Within r2SCAN, Ta₆C₂N (Pbcn) is found to have a work of adhesion to Cu(111) by r2SCAN of 3.87 J/m² and a wetting ratio with Cu(111) by r2SCAN of 1.23.